DFT results

HSE06 predicts that stannite Cu₂HgSnS₄ has a mean atomic volume of 21.6 Å3/atom.
r²SCAN gives HfNiRuZn in Pmmm a CIE L* of 80, a colour parameter a* of -1, a b* (CIELAB color) of 6 and a metric chroma C*_ab of 6.
r²SCAN gives WAlCN in Pnnm a density ρ of 10.48 g/cm^3 and a cohesive energy per atom of 6.53 eV/atom.
r²SCAN gives Mg4Pd5Cu in P4/mmm a plasma energy of 5.58 eV, a square root of the mean-square Fermi velocity of 7.87 ×10⁵ m/s, an interconnect figure of merit ρλ of 13.3 ×10⁻¹⁶ Ω m², a lowest Drude plasma frequency of 4.41 eV, a maximum plasma frequency of 6.07 eV and a ρλ product along the best axis of 10.9 ×10⁻¹⁶ Ω m².
r²SCAN gives RbY₂CuS₄ in Cmcm a one-dimensional r.m.s. amplitude of vibration of rubidium atoms at 298 K of 0.117 angstrom, a one-dimensional r.m.s. amplitude of vibration of yttrium atoms at 298 K of 0.085 angstrom, a one-dimensional r.m.s. amplitude of vibration of copper atoms at 298 K of 0.110 angstrom and a one-dimensional r.m.s. amplitude of vibration of sulfur atoms at 298 K of 0.091 angstrom.
r2SCAN+U gives BiFeO3 in C2/m a total magnetic moment per atom of 0.00 Bohr magnetons per atom. Measurements on BiFeO3 (perovskite) find a saturation moment per atom of 0.01 μB (in a saturating field, 5 K, weak ferromagnetism of canted antiferromagnet, epitaxial film, SQUID magnetometry).
r²SCAN gives V as a dilute alloying solute in WRu₃ in P6₃/mmc a solution energy of V of -0.15 eV, a heat of solution of vanadium at its solubility limit of 0.53 eV and a V(cell with one V solute) − V(pristine cell) of -2.2 Å^3.
r2SCAN with HSE06 band edges gives B substituting for Zn in IGZO in R3m (growth conditions giving the lowest defect formation energy) (remark: further charges may be stable) a formation energy E_f of the defect with charge +1 for a Fermi level at the top of the valence band of -1.31 eV and a formation energy E_f of the defect with charge 0 for a Fermi level at the top of the valence band of 1.67 eV.